Calculated properties

compound & space group & theory & reflectance trough wavelength [nm] & reflectivity at the dip [%] \\
\hline
AgAlBa & C2/m & DFT-r2SCAN & 550 & 49 \\